Simulation summary

Within r2SCAN, Ni3Ga (Pm-3m) is found to have a density of 9.21 g/cm3, a formation energy with respect to competing phases of -23 meV atom⁻¹, an E_coh of 4.48 eV/atom and a total DOS at the Fermi energy of 0.52 per eV per atom.
Within PBE, orthorhombic AgEu2Mg (Amm2, no. 38) is found to have a cell volume per atom of 31.3 A^3/atom.